{"compound": "rhombohedral Br8 Cs1 Li1 Tl2", "space_group": "R32", "method": "r²SCAN+rVV10", "V_zz(Cs) [×10²¹ V/m²]": 0.70, "Cs quadrupolar asymmetry parameter η_Q": 0.00, "absolute value of the nuclear quadrupole coupling constant of cesium [MHz]": 0.058, "highest pure quadrupole resonance frequency of cesium [MHz]": 0.012, "V_zz(Li) [×10²¹ V/m²]": -0.047, "Li quadrupolar asymmetry parameter η_Q": 0.00}